Calculated properties

Ti$_2$PTe$_2$ (R$\bar{3}$m)
functional: r2SCAN+D4
total magnetic moment per atom: 0.0 Bohr magnetons per atom

In$_2$AgLi (F$\bar{4}$3m)
functional: r2SCAN
total magnetic moment per atom: 0.0 Bohr magnetons per atom

Fe$_5$Rb$_2$O$_8$ (C2)
functional: r2SCAN
largest atomic magnetic moment: 3.53 μB
saturation magnetization: 0.19 T
energy advantage of parallel spin alignment over the best alternative arrangement: -250.3 meV per magnetic atom

MgYSi (Pnma)
functional: PBE
average volume per atom: 22 A^3/atom

PdNiBa$_2$H$_6$ (I4/mmm), non-spin-polarized
functional: r2SCAN
E$_f$: -0.5 eV atom⁻¹

β1-ZnNi (P4/mmm)
functional: PBE
electronic DOS in a window of about ±0.2 eV centered on the Fermi energy: 0.313 states/eV per atom
average Fermi velocity: 7.000 10⁵ m/s
G$_H$: 62.97 GPa
polycrystalline Young's modulus (Hill): 165.7 GPa
elastic modulus C$_{11}$: 229.6 GPa
elastic modulus C$_{12}$: 86.26 GPa

ordered Ga$_{0.25}$Sc$_{0.25}$Al$_{0.5}$N (R$\bar{3}$m)
functional: PBEsol
wavenumber of the lowest-lying optical phonon at the Brillouin zone centre (negative if imaginary): 126.8 1/cm
average high-frequency dielectric constant: 7.400
n$_{avg}$ (long-wavelength limit, mean over directions): 2.720
n$_e$ − n$_o$: -0.050

Sn$_2$Na$_2$O$_3$ (I2$_1$3), compare: mixture
functional: PBEsol
PBEsol equilibrium volume: 16.34 A^3/atom
energy of formation ΔE$_f$ (GGA-PBEsol): -1.419 eV atom⁻¹

AlRu (P$\bar{6}$m2), using the RuCu cell parameters
functional: PET-MAD-S 1.6 (machine-learned potential)
wavenumber of the lowest-lying optical phonon at the Brillouin zone centre (negative if imaginary): 189.7 1/cm

NiLiO$_2$ (C2/m)
functional: r2SCAN+U
maximum spin polarization of the current over all directions: 0.0 %
maximum altermagnetic spin splitting: 0.00 eV
average altermagnetic (AM) splitting of opposite-spin bands: 0.000 eV

ZnYCsTe$_2$S (Cmcm)
functional: r2SCAN
K$_0$: 25 GPa

FeCuKS$_2$ (I$\bar{4}$m2)
functional: r2SCAN
E$_f$: -0.8 eV atom⁻¹